DFT results

Formula, Symmetry, System, Functional, Remark, Result
CaGa2As2, #166, Se_As defect, DD-RSH-CAM, -, (+1/0) charge transition level above the VBM 0.37 eV; (+1/0) charge transition level below the CBM 0.01 eV
type-II clathrate Ge, -, Cu_i defect, HSE06, -, (+1/0) charge transition level above the VBM 1.40 eV; (+1/0) charge transition level below the CBM 0.02 eV
a-La2O3, -, "Gd_La defect, site-to-site average", HSE06, this method failed its lab check; a learned potential made the glass; the carrier often lies away from the defect, (0/−1) charge transition level above the VBM 4.03 eV; (0/−1) charge transition level below the CBM 0.73 eV
α-Al2O3, #167, Hf_Al defect, r2SCAN, some electrons of Hf_Al(-2) may be the host's own, (−1/−2) charge transition level above the VBM 7.19 eV
GeAsSe, #52, P_Se defect, HSE06, -, (+1/0) charge transition level above the VBM 0.86 eV; (+1/0) charge transition level below the CBM 1.44 eV; (0/−1) charge transition level above the VBM 1.17 eV; (0/−1) charge transition level below the CBM 1.13 eV
m-ZrO2, -, N_O-Ge_Zr complex, r2SCAN, -, (+4/+3) charge transition level above the VBM 0.29 eV; (+3/+1) charge transition level above the VBM 1.28 eV; (+1/−1) charge transition level above the VBM 1.42 eV; (−1/−3) charge transition level above the VBM 3.51 eV
HfO2, Pca21, F on O's site next to La on Hf's site, HSE06, -, (+1/0) charge transition level above the VBM 0.60 eV; (+1/0) charge transition level below the CBM 5.48 eV; (0/−2) charge transition level above the VBM 5.53 eV; (0/−2) charge transition level below the CBM 0.56 eV
BaLaAgSe2S, #63, N_S defect, HSE06, -, (0/−1) charge transition level above the VBM 0.46 eV; (0/−1) charge transition level below the CBM 1.85 eV
clinopyroxene CaMgGe2O6, -, "N_O defect, Wyckoff site 8f, x = 0.14, y = 0.03, z = 0.01", DD-RSH-CAM, further charges may be stable, (+3/+1) charge transition level above the VBM 2.12 eV; (+3/+1) charge transition level below the CBM 5.03 eV; (+1/0) charge transition level above the VBM 3.06 eV; (+1/0) charge transition level below the CBM 4.10 eV; (0/−1) charge transition level above the VBM 3.54 eV; (0/−1) charge transition level below the CBM 3.62 eV
ordered Sc0.125Ga0.875N, #8, "Ga_N defect, crystallographic site 2a located at 0.69, 0, 0.0", r2SCAN with HSE06 band edges, further charges may be stable, (+1/0) charge transition level above the VBM 1.92 eV; (+1/0) charge transition level below the CBM 1.46 eV; (0/−1) charge transition level above the VBM 2.59 eV; (0/−1) charge transition level below the CBM 0.79 eV
Cu2Ga2SeS3, C2, Si on Ga's site, HSE06, -, (+1/0) charge transition level above the VBM 1.91 eV; (+1/0) charge transition level below the CBM 0.02 eV
HgCd2Te3, #36, Te_i defect, HSE06, -, (+2/+1) charge transition level above the VBM 0.28 eV; (+2/+1) charge transition level below the CBM 0.78 eV; (+1/0) charge transition level above the VBM 0.33 eV; (+1/0) charge transition level below the CBM 0.73 eV